1. Sc6NiGe2 (scandium nickel germanide) (P-62m): r²SCAN imaginary part of the interband dielectric function at 0.5 eV 41, imaginary part of the interband dielectric function at 0.75 eV 26, imaginary part of the interband dielectric function at 1 eV 33, imaginary part of the interband dielectric function at 1.25 eV 23, imaginary part of the interband dielectric function at 1.5 eV 19, imaginary part of the interband dielectric function at 2 eV 11
2. ScInS2 (scandium indium sulfide) (R3m), electrons: r2SCAN + spin-orbit coupling (remark: The undoped crystal's own electrons and holes change the coefficient by 10 μV/K or more up to 10¹⁸ per cm³ at 600 K and up to 10¹⁹ at 900 K, and the second set's often at heavier doping and lower temperature too. Those values hang on the gap, and on giving electrons and holes the same relaxation time. r2SCAN usually makes a gap too narrow. HSE06 gives these bands a gap of 0.88 eV) Seebeck coefficient (1e+18 cm⁻³ doping, 900 K) -18 μV/K, Seebeck coefficient (1e+19 cm⁻³ doping, 900 K) -323 μV/K, Seebeck coefficient (1e+20 cm⁻³ doping, 900 K) -301 μV/K, Seebeck coefficient (1e+21 cm⁻³ doping, 900 K) -140 μV/K
3. Sc0.9Si0.1O1.55/GaN interface: r2SCAN with hybrid band edges (remark: a learned potential made the glass; this method failed a lab check: barrier for electrons) electron tunneling barrier 2.095 eV
4. sulvanite-type Cu3TaSe4 (P-43m): r2SCAN+rVV10 modulus of rigidity 26 GPa, tensile modulus 64 GPa
5. Ba2Zr6PCl17 (I4/m): r2SCAN+rVV10 enthalpy of formation -2.27 eV atom⁻¹
6. Ca3Ge2P4 (P21/c): r2SCAN + spin-orbit coupling (remark: The undoped crystal's own electrons and holes change the coefficient by 10 μV/K or more up to 10¹⁸ per cm³ at 900 K, and the second set's often at heavier doping and lower temperature too. Those values hang on the gap, and on giving electrons and holes the same relaxation time. r2SCAN usually makes a gap too narrow. HSE06 gives these bands a gap of 1.37 eV) thermopower of the undoped material at 600 K assuming DOS-proportional scattering 288 μV/K, thermopower of the undoped material at 900 K assuming DOS-proportional scattering 130 μV/K
7. Ru4Ir intermetallic (P-6m2), Pd_Ru defect (site 1 of 5), 4.17% Pd: MS-PBEl density of states N(E) averaged over approximately EF ± 0.4 eV 0.823 states/eV per atom
8. Sr2Ag2PBi (P3m1): r²SCAN enthalpy of formation -0.74 eV atom⁻¹
9. Fe5Pt intermetallic (Cmmm), (201) facet: r²SCAN surface energy γ 2.49 J/m2
10. Hf7ZrO16 (P1), electrons: HSE06 + spin-orbit coupling maximum power factor per unit relaxation time (PF/τ) at 300 K 9.9 ×10¹⁰ W/(m K² s), maximum power factor per unit relaxation time (PF/τ) at 600 K 15 ×10¹⁰ W/(m K² s), maximum power factor per unit relaxation time (PF/τ) at 900 K 17 ×10¹⁰ W/(m K² s)
11. K2UZr2Se6 (potassium uranium zirconium selenide) (C2/m): r2SCAN+rVV10 density of states at the Fermi energy including spin-orbit interaction 0.36 per eV per atom
12. SrZnSn3 (I4mm): r²SCAN second-order elastic constant C11 58.6 GPa, second-order elastic constant C12 54.4 GPa, second-order elastic constant C13 30.7 GPa, second-order elastic constant C33 76.8 GPa, second-order elastic constant C44 16.7 GPa, second-order elastic constant C66 3.9 GPa
13. Pd13Te3 (palladium telluride) (Fd-3m), Ni_Pd defect (next to 1 Te), 1 in 26: GGA-PBEsol energy of substitution 0.47 eV
14. BiSc3S6 (bismuth scandium sulfide) (P21/m): r2SCAN + spin-orbit coupling thermopower of the undoped material at 900 K assuming DOS-proportional scattering 577 μV/K
15. Ba2Pt5Au5 intermetallic (Pmmm): r²SCAN density of states at the Fermi energy including spin-orbit interaction 0.45 per eV per atom
16. Y3Sc4S8 (yttrium scandium sulfide) (C2/m): r²SCAN second-order elastic constant C44 42.2 GPa, second-order elastic constant C55 40.8 GPa, second-order elastic constant C66 39.7 GPa, second-order elastic constant C15 -0.3 GPa, second-order elastic constant C25 0.1 GPa, second-order elastic constant C35 0.8 GPa